Computed values

Compound & Space group & Functional & Result \\
\hline
HfTiTe4 & Imma & rVV10 & conventional cell volume 726.7 Å³; number of formula units Z 4; volume per atom 30.28 Å³ \\
orthorhombic Bi2Fe2In2O9 & Pbam & r2SCAN+U & conventional cell volume (30 atoms) 437.1 Å³ \\